Crystal & Space group & Method & n-type DOS effective mass [m_e] & Effective conduction band density of states (300 K) [cm^-3] & CB1–CB2 separation [eV] & Valence-band hole effective mass [m_e] & Density of states effective mass of holes [m_e] & Effective density of states at the valence band edge at room temperature [cm^-3] \\
\hline
BaCa2PbCl8 & P2/m & r²SCAN+rVV10 & 5.4 & 3.1e+20 & 0.00 & 1.6 & 1.8 & 6e+19 \\